Simulation summary

half-Heusler ZrIrSb by r2SCAN -> lattice vibrational entropy at 50 K 8.4 J/(mol K), lattice vibrational entropy at 100 K 32.7 J/(mol K), lattice vibrational entropy at 200 K 73.8 J/(mol K), lattice vibrational entropy at 298 K 101.4 J/(mol K), lattice vibrational entropy at 600 K 152.1 J/(mol K), lattice vibrational entropy at 1000 K 189.9 J/(mol K)
La₆In₅Sn (space group Immm, No. 71) by r2SCAN -> E above hull 50 meV per atom, cohesion energy 3.90 eV/atom, total DOS at the Fermi energy 0.39 per eV per atom, band-structure Sommerfeld coefficient γ_band 11.2 mJ/(mol K²), volumetric mass density 6.83 g/cm^3, heat of formation with spin-orbit effects included -0.671 eV/atom